First-principles data

Within PBEsol + spin-orbit coupling, BaZnIn₂Sn in I4mm, no. 107 is found to have an electron-phonon coupling parameter λep of 0.28, a proportion of the total e-ph coupling strength λ carried by the three lowest-lying branches of 33 %, a superconducting critical temperature Tc of 0.00 K, a Tc (anisotropic) of 0.00 K, a Sommerfeld constant γ including the electron-phonon factor (1 + λ) of 3.3 mJ/(K² mol of formula units) and a N_↑(EF) + N_↓(EF) of 0.22 per eV per atom.